Simulation summary

Calculations on a neutral Si-site vacancy in triclinic Cu$_{4}$NiSi$_{2}$S$_{7}$ (P1) (Wyckoff 1a, (x, y, z) = (0.72, 0.42, 0.14), Si-rich chemical potentials) with r2SCAN yield an unrelaxed formation energy E$_{f}$ of 4.28 eV.